* MnFe₂Ni (space group I4/mmm, No. 139): HSE06 hybrid DFT density of states within about 0.2 eV of the Fermi level 0.542 states/eV per atom, spin polarisation near the Fermi level -63.29 %, largest spin moment on one atom 3.619 μB